When C₁₀H₂F₄ [P2₁/c, No. 14] is calculated with r2SCAN+rVV10, the hull distance is 579 meV per atom, the cohesive energy is 5.49 eV/atom and the mass density is 1.76 g/cm3. We ran DFT (r2SCAN) on Cr₄Ga [I4/m, No. 87] and found that its slope of ln(magnetic moment) vs. ln(volume) is 1.63 and its bulk modulus of elasticity is 106 GPa. We ran r2SCAN+rVV10 on CuHfSnS₃ [Pmma, No. 51] and found that its free-carrier plasma frequency is 3.03 eV, its rms band velocity at the Fermi level is 5.97 ×10⁵ m/s, its product of electrical resistivity ρ and carrier mean free path λ is 37.7 ×10⁻¹⁶ Ω m², its ħω_p,min is 1.02 eV, its ωp,max is 5.04 eV and its electrical resistivity times electron mean free path (ρ·λ) for transport along the best axis is 15.0 ×10⁻¹⁶ Ω m². We ran DFT-PBEsol on the Ag₉Cu(110) surface [Pmmm, No. 47] (4.6 Å film) (remark: doubtful) and found that its work function Φ is 4.73 eV. When Ba₅Ga₅Pb [P-6m2, No. 187] is calculated with DFT (r2SCAN), the ⟨V_Bader⟩(Ba) is 30.5 Å3, the ⟨V_Bader⟩(Ga) is 26.5 Å3 and the ⟨V_Bader⟩(Pb) is 59.8 Å3. When KZrF5 [Immm] (-1% biaxial strain in the (001) plane) is calculated with DFT (r2SCAN), the minimum optical phonon frequency ω_min at the Γ point (imaginary modes negative) is 22.20 cm^-1, the orientationally averaged electronic relative permittivity εr,∞ is 1.883 and the zero-frequency electronic refractive index (directional average) is 1.372. When K₂MnTe₂ [Ibam, No. 72] is calculated with r2SCAN+rVV10, the formation energy per atom is -1.07 eV/atom. We ran HSE06 + SOC on electrons as charge carriers in SnW₂O₈ [P2/c, No. 13] and found that its largest ratio of power factor to scattering time at 300 K is 4.4 ×10¹⁰ W/(m K² s), its largest ratio of power factor to scattering time at 600 K is 12 ×10¹⁰ W/(m K² s) and its largest ratio of power factor to scattering time at 900 K is 19 ×10¹⁰ W/(m K² s). We ran DFT (LDA) on the (10-10) surface of Ti4AlC3 [P63/mmc] and found that its E_surf is 2.46 J/m^2. We ran r2SCAN+U on FeIn2O4 [I41/amd] and found that its number of 2p electrons per oxygen atom in filled states is 5.0 and its centre of gravity of the occupied O 2p states with respect to the top of the valence band is -3.82 eV. When NaWF₆ [C2/m, No. 12] is calculated with r2SCAN+U, the ⟨V_Bader⟩(Na) is 8.2 Å3, the ⟨V_Bader⟩(W) is 9.5 Å3 and the ⟨V_Bader⟩(F) is 17.1 Å3. We ran r2SCAN+rVV10 on the (10-17) surface of Ba8Pt3P [R-3m] (ending in 2 Ba over PtP and 2 Ba) and found that its work function Φ is 2.60 eV. We ran DFT (r2SCAN) on Ba3Pb2(BO3)3Cl [C2221] (remark: signs depend on the cell's orientation) and found that its SHG tensor component d14 is 0.95 pm/V. We ran r2SCAN with HSE06 band edges on a Hᵢ center in corundum-type In₂O₃ [R-3c, No. 167] and found that its (+1/0) charge transition level above the VBM is 2.72 eV and its (+1/0) charge transition level below the CBM is 0.02 eV. We ran DFT-PBEsol on V₃Se₄ [P-1, No. 2] (+2.25% uniaxial strain along [100], other dimensions held) and found that its average distance from each atom to its closest neighbor is 2.467 Å, its smallest first-neighbour distance of selenium is 2.418 Å and its longest center-to-vertex distance in the Se coordination polyhedron is 2.736 Å. We ran DFT (r2SCAN) on Zr₂AlSi₂ [Immm, No. 71] and found that its average imaginary part of the interband relative permittivity (800–2500 nm) is 28. We ran r2SCAN+rVV10 on CaYCuTeSe₂ [Cmcm, No. 63] and found that its average net Bader charge per Ca atom is 1.51 e, its average net Bader charge per Y atom is 1.91 e, its average net Bader charge per Cu atom is 0.17 e, its average net Bader charge per Te atom is -1.09 e and its average net Bader charge per Se atom is -1.25 e. We ran DFT (r2SCAN) on NdTl [Pm-3m] and found that its average imaginary part of the interband relative permittivity (800–2500 nm) is 40. We ran r2SCAN+U on langasite-type Sr₃Fe₃SbSi₂O₁₄ and found that its hull distance is 0.0 meV per atom, its mass density is 4.45 g/cm3 and its formation energy with SOC is -2.596 eV/atom. When a V_{Ag} center in Ba₂AgSb [Fm-3m, No. 225] (in the growth that favours it most) is calculated with r2SCAN+rVV10 with HSE06 band edges, the formation energy ΔEf with the Fermi level at the center of the bandgap is -0.17 eV. When Ba₂YPd₄Sn₃ [P-4m2, No. 115] is calculated with DFT (r2SCAN), the density of states at the Fermi level is 0.52 per eV per atom. When Cs₄Pr₃DyS₈ [R-3m, No. 166] is calculated with r2SCAN+rVV10, the formation energy per atom is -2.13 eV/atom. When electrons in MgCdTe2 [R3m] is calculated with HSE06 + SOC, the 900 K Seebeck coefficient when doped to 1e+18 carriers per cubic centimeter is -392 μV K⁻¹, the 900 K Seebeck coefficient when doped to 1e+19 carriers per cubic centimeter is -204 μV K⁻¹ and the 900 K Seebeck coefficient when doped to 1e+20 carriers per cubic centimeter is -74 μV K⁻¹. We ran Boltzmann equation in r2SCAN, with Sc's mass set to 114.8 on Sc6WO12 [R-3] (temperature: 300, grain: 20, mass of: Sc, mass: 114.8) and found that its mean phonon thermal conductivity κph for 20 nm grains at 300 K from the Boltzmann transport equation with r2SCAN force constants and an altered mass for one atomic species is 2.21 W/(m·K). When Ti [Ibam] is calculated with DFT (r2SCAN), the modulus of rigidity is 47.4 GPa, the elastic modulus (E) is 125 GPa, the Poisson's ratio σ is 0.31, the mass density is 4.60 g/cm3, the bulk modulus of elasticity is 111 GPa and the Ranganathan–Ostoja-Starzewski anisotropy index is 0.39. In the lab, Ti (P63/mmc) shows a Young's modulus of 107 GPa (in tension), a Poisson's ratio of 0.31 (polycrystal, 298 K) and a bulk modulus of 106 GPa (298 K). In the lab, Ti (hexagonal, P63/mmc) shows a density of 4.508 g/cm³. In the lab, Ti (α hcp, P63/mmc) shows a shear modulus of 43 GPa. We ran DFT (r2SCAN) on La₃Mg₂Pd₂Si₄ [Immm, No. 71] and found that its C_abs/V of a small sphere in water (400–700 nm) is 15 μm²/μm³ and its C_abs/V of a small sphere in water (700–1350 nm) is 5.6 μm²/μm³. We ran DFT (r2SCAN) on Y₅PSe₄ [I4/mmm, No. 139] and found that its real part of the relative permittivity at 633 nm is -2.5 and its imaginary relative permittivity (2nk) at 633 nm is 3.5. When La₃Ga₄Si₆ [P-3m1, No. 164] is calculated with DFT (r2SCAN), the formation energy per atom is -0.47 eV/atom. We ran DFT (r2SCAN) on CaSnTeO6 [P-31c] and found that its Frohlich constant for electrons is 1.84, its polaron binding energy for electrons is 122 meV, its electron polaron effective mass is 0.61 mₑ, its hole Fröhlich coupling constant is 5.66 and its effective longitudinal optical phonon frequency is 65 meV. When the NbCuAl(100) surface [I4mm, No. 107] (5.7 Å film) is calculated with BEEF-vdW (remark: doubtful: it includes the strain energy of another functional's geometry), the E_surf is 2.14 J/m^2. We ran DFT (r2SCAN) on Co₂PtS₄ [Fd-3m, No. 227] (at 600 K) and found that its cubic anharmonicity of the forces at classical thermal amplitudes as a percentage of the harmonic term is 25, its percent 4-phonon contribution to τ⁻¹ of heat-carrying phonons is 7 and its coherence contribution to lattice thermal conductivity in percent is 6. We ran r2SCAN+rVV10 with HSE06 band edges on Zn on Ga's site in defect chalcopyrite ZnGa2Te4 [I-4] (site 2c at 0 0.5 0.25, in the growth that favours it most) and found that its formation energy ΔEf with the Fermi level at the center of the bandgap is 0.02 eV.